crystal	space group	case	method	surface semilocal ionisation energy [eV]	surface semilocal electron affinity [eV]
chalcopyrite CaGeN2(110) surface	-	atoms: as cut	r2SCAN+rVV10	5.23	1.71
NbMo2O8F(001) surface	P2_1/m, No. 11	-	r2SCAN+rVV10	8.96	6.25
β-Zn2V2O7(110) surface	C2/m, No. 12	-	r2SCAN	7.53	5.24
KYO2(10-14) surface	R-3m, No. 166	-	r2SCAN+rVV10	4.42	-0.09